When Ba6Pt2Si (space group P-3m1) is calculated with r2SCAN+rVV10, the unit-cell volume (Z = 1) is 421.7 Å³ and the volume per atom is 46.85 Å³.

We ran MS0 on intermetallic CuMo₈ (space group No. 139) and found that its unit cell volume is 273.6 Å³ and its number of atoms in the cell is 18.

When TaTiPbKO₆ (space group No. 160) is calculated with r²SCAN, the volume of the conventional unit cell (hexagonal axes, 30 atoms) is 379.5 Å³.

We ran r²SCAN on TiNa₂TeO₆ (space group No. 163) and found that its unit cell volume is 249.2 Å³, its number of atoms in the cell is 20 and its volume per atom is 12.46 Å³.

When SnH3Cl (space group Cmc21) is calculated with PET-OMat-S+D3(BJ) (machine-learned potential), the unit-cell volume (20 atoms) is 351.9 Å³.

When yttrium manganese carbide (YMnC) (space group No. 131) is calculated with r2SCAN+rVV10 (remark: not the ground state), the unit-cell volume is 98.41 Å³ and the number of atoms in the cell is 6.

When In₂NBr (space group No. 160) is calculated with PET-OMAD-S+D3(BJ) (machine-learned potential), the volume of the unit cell (hexagonal axes, 12 atoms) is 265.1 Å³.

When lithium manganese telluride (LiMnTe₂) (space group No. 152) is calculated with r²SCAN, the conventional cell volume is 571.0 Å³, the number of formula units Z is 6 and the volume per atom is 23.79 Å³.

We ran r²SCAN on potassium lithium beryllium sulfide (KLiBeS₂) (space group No. 119) and found that its unit-cell volume (Z = 2) is 182.0 Å³.

When zinc-blende gallium(III) arsenide (space group No. 216) is calculated with r2SCAN+rVV10, the unit cell volume (8 atoms) is 180.2 Å³.

We ran r²SCAN on intermetallic ScMnCu₄Ga₂ (space group No. 123) and found that its cell volume (8 atoms) is 110.0 Å³.

When AlCuOTe (space group No. 129) is calculated with HSE06, the cell volume (Z = 2) is 122.6 Å³ and the volume per atom is 15.33 Å³.